According to r2SCAN, orthorhombic aluminum antimonate (AlSbO4) (Cmmm, no. 65) (temp. 300 K) has a median phonon group velocity (heat-carrying modes, minimum-κ direction) of 3.2 km/s and a median τph (heat carriers, lowest-κ direction) of 18 ps.

At the r²SCAN+rVV10 level, WOCl4 (I4) (at 300 K) shows a median group velocity of heat-carrying phonons along the direction of highest thermal conductivity of 3.3 km/s and a median lifetime of heat-carrying phonons along the direction of highest thermal conductivity of 2.8 ps.

At the r²SCAN+rVV10 level, YBiTe3 (P21/m) (at 600 K) shows a median phonon group velocity (heat-carrying modes, minimum-κ direction) of 0.94 km/s and a median τph (heat carriers, lowest-κ direction) of 22 ps.

According to r²SCAN+U, monoclinic magnesium chromium fluoride MgCrF4 (C2/c, no. 15) (temp. 600 K) has a median phonon group velocity (heat-carrying modes, minimum-κ direction) of 1.6 km/s and a median τph (heat carriers, lowest-κ direction) of 1.8 ps.

According to r²SCAN+rVV10, CrPSe3S (C2/m) (at 600 K) has a median group velocity of heat-carrying phonons along the direction of highest thermal conductivity of 2.1 km/s and a median lifetime of heat-carrying phonons along the direction of highest thermal conductivity of 12 ps.

According to r2SCAN, tetragonal BaMgPF (P4/nmm, no. 129) (temp. 300 K) has a median phonon group velocity (heat-carrying modes, minimum-κ direction) of 2.0 km/s and a median τph (heat carriers, lowest-κ direction) of 76 ps.

According to r2SCAN, triclinic copper molybdenum oxide Cu3Mo2O9 (P-1, no. 2) (temp. 300 K) has a median group velocity of heat-carrying phonons along the direction of highest thermal conductivity of 1.5 km/s.

According to r2SCAN, trigonal YCu3(OH)6Cl3 (P-3m1, no. 164) (temp. 300 K) has a v_median of heat-carrying phonons of 2.7 km/s.

According to r²SCAN+rVV10, trigonal BSeF (P3m1, no. 156) (temp. 300 K) has a v_median of heat-carrying phonons of 4.1 km/s.

According to r2SCAN, triclinic KSmHP3O10 (P-1, no. 2) (temp. 300 K) has a median group velocity of heat-carrying phonons along the direction of highest thermal conductivity of 2.2 km/s and a median lifetime of heat-carrying phonons along the direction of highest thermal conductivity of 6.4 ps.

At the r2SCAN level, tetragonal TmBi2O4I (P4/mmm, no. 123) (temp. 600 K) shows a median phonon group velocity (heat-carrying modes, minimum-κ direction) of 1.6 km/s and a median τph (heat carriers, lowest-κ direction) of 19 ps.

According to r2SCAN, monoclinic BaB2S4 (P21/c, no. 14) (temp. 300 K) has a median phonon group velocity (heat-carrying modes, minimum-κ direction) of 1.5 km/s and a median τph (heat carriers, lowest-κ direction) of 16 ps.

At the r2SCAN level, MgSiO3 (Pbcn) (at 300 K) shows a median group velocity of heat-carrying phonons along the direction of highest thermal conductivity of 3.5 km/s and a median lifetime of heat-carrying phonons along the direction of highest thermal conductivity of 2.4 ps.

At the r2SCAN level, tetragonal LaAgOTe (P4/nmm, no. 129) (temp. 300 K) shows a median phonon group velocity (heat-carrying modes, minimum-κ direction) of 2.0 km/s and a median τph (heat carriers, lowest-κ direction) of 14 ps.

According to r²SCAN+rVV10, hexagonal CsAs4O6I (P6/mmm, no. 191) (temp. 600 K) has a median phonon group velocity (heat-carrying modes, minimum-κ direction) of 1.5 km/s and a median τph (heat carriers, lowest-κ direction) of 8.0 ps.